Calculated properties

C5H10N2O2 (C2/c) | rVV10 | conventional cell volume: 556.7 Å³ | number of formula units Z: 4 | volume per atom: 7.325 Å³
Cs2LuAlO4 (I-4) | hybrid DFT (HSE06) | conventional cell volume: 318.6 Å³ | number of formula units Z: 2
TiGaAl2 (I4/mmm) | hybrid DFT (HSE06) | conventional cell volume: 125.2 Å³ | number of atoms in the cell: 8
AlB2-type NbB2 (P6/mmm) | DFT (r2SCAN) | conventional cell volume (Z = 1): 27.68 Å³
CdSnGe2As4 (I-4) | vdW-DF3-opt1 | conventional cell volume (Z = 2): 429.1 Å³ | volume per atom: 26.82 Å³
Zn6S5Te (Cm) | hybrid DFT (HSE06) | conventional cell volume (24 atoms): 512.4 Å³
Ca3MnO4 (P4/mmm) | SevenNet-l3i5 (machine-learned potential) (remark: not the ground state) | conventional cell volume (8 atoms): 107.9 Å³ | volume per atom: 13.48 Å³
CrNbVO6 (Cm) | DFT (r2SCAN) | conventional cell volume: 379.4 Å³ | number of atoms in the cell: 36
V2O4(SO4) (Pnma) | r2SCAN+rVV10 | conventional cell volume (44 atoms): 583.0 Å³
Ta2CrCo (Fm-3m) | DFT (r2SCAN) | conventional cell volume: 231.8 Å³ | number of atoms in the cell: 16 | volume per atom: 14.48 Å³
GaAlP2 (P-4m2) | DFT (r2SCAN) | conventional cell volume (4 atoms): 81.67 Å³
Y2CrZnC (P4/mmm) | DFT (r2SCAN) | conventional cell volume (Z = 1): 96.85 Å³ | volume per atom: 19.37 Å³
HfTi3C2N2 (Pmmm) | PET-MAD-S 1.6 (machine-learned potential) | conventional cell volume: 83.88 Å³ | number of atoms in the cell: 8
YRu2BP (Cmcm) | DFT (r2SCAN) | conventional cell volume (Z = 4): 299.6 Å³
CdZnSeTe (R3m) | PET-MAD-S 1.6 (machine-learned potential) | conventional cell volume (hexagonal axes): 344.0 Å³ | number of atoms in the cell: 12
In3PBi2 (P4/mmm) | HISS | conventional cell volume (6 atoms): 154.5 Å³